Calculated properties

We ran r2SCAN+rVV10 on a-Si0.19Sb0.43Te0.1Se0.28 (remark: a learned potential made the glass; its conductivities tend to be high) and found that its Cahill-Pohl lower limit to the thermal conductivity at 300 K is 0.30 W m⁻¹ K⁻¹, its Cahill-Pohl minimum thermal conductivity at high temperature is 0.30 W m⁻¹ K⁻¹, its longitudinal acoustic velocity is 2.51 km s⁻¹ and its transverse speed of sound is 1.42 km s⁻¹.

When a-Hf0.51Si0.38Al0.11O1.94 is calculated with r2SCAN+rVV10 (remark: a learned potential made the glass), the Cahill-Pohl lower limit to the thermal conductivity at 300 K is 0.91 W m⁻¹ K⁻¹, the Cahill-Pohl minimum thermal conductivity at high temperature is 1.0 W m⁻¹ K⁻¹, the longitudinal acoustic velocity is 4.69 km s⁻¹ and the transverse speed of sound is 2.58 km s⁻¹.

We ran r2SCAN+rVV10 on a-Zn0.7Zr0.3O1.3 (remark: a learned potential made the glass) and found that its Cahill-Pohl lower limit to the thermal conductivity at 300 K is 0.99 W m⁻¹ K⁻¹, its Cahill-Pohl minimum thermal conductivity at high temperature is 1.1 W m⁻¹ K⁻¹, its longitudinal acoustic velocity is 5.44 km s⁻¹ and its transverse speed of sound is 2.69 km s⁻¹.

We ran r2SCAN+rVV10 on a-Ge0.28Se0.72 (remark: a learned potential made the glass; its conductivities tend to be high) and found that its Cahill-Pohl lower limit to the thermal conductivity at 300 K is 0.25 W m⁻¹ K⁻¹, its Cahill-Pohl minimum thermal conductivity at high temperature is 0.25 W m⁻¹ K⁻¹, its longitudinal acoustic velocity is 2.17 km s⁻¹ and its transverse speed of sound is 1.16 km s⁻¹.

When amorphous Ge61Ti39 oxide is calculated with r2SCAN+rVV10 (remark: a learned potential made the glass), the Cahill-Pohl lower limit to the thermal conductivity at 300 K is 0.84 W m⁻¹ K⁻¹, the Cahill-Pohl minimum thermal conductivity at high temperature is 0.91 W m⁻¹ K⁻¹, the longitudinal acoustic velocity is 4.48 km s⁻¹ and the transverse speed of sound is 2.54 km s⁻¹.

We ran r2SCAN+rVV10 on a-Si0.71P0.18Ca0.11O1.98 (remark: a learned potential made the glass) and found that its Cahill-Pohl lower limit to the thermal conductivity at 300 K is 0.97 W m⁻¹ K⁻¹, its Cahill-Pohl minimum thermal conductivity at high temperature is 1.1 W m⁻¹ K⁻¹, its longitudinal acoustic velocity is 5.31 km s⁻¹ and its transverse speed of sound is 3.15 km s⁻¹.

When a-Ti0.75Ta0.25O2.12 is calculated with r2SCAN+rVV10 (remark: a learned potential made the glass), the Cahill-Pohl lower limit to the thermal conductivity at 300 K is 1.0 W m⁻¹ K⁻¹, the Cahill-Pohl minimum thermal conductivity at high temperature is 1.2 W m⁻¹ K⁻¹, the longitudinal acoustic velocity is 5.38 km s⁻¹ and the transverse speed of sound is 2.85 km s⁻¹.

When a-Na2O–K2O–BaO–Al2O3–P2O5 (12.1 mol% Na2O, 13.5 mol% K2O, 15.9 mol% BaO, 4.3 mol% Al2O3, 54.2 mol% P2O5) is calculated with r2SCAN+rVV10 (remark: a learned potential made the glass), the Cahill-Pohl lower limit to the thermal conductivity at 300 K is 0.76 W m⁻¹ K⁻¹, the Cahill-Pohl minimum thermal conductivity at high temperature is 0.83 W m⁻¹ K⁻¹, the longitudinal acoustic velocity is 4.29 km s⁻¹ and the transverse speed of sound is 2.25 km s⁻¹.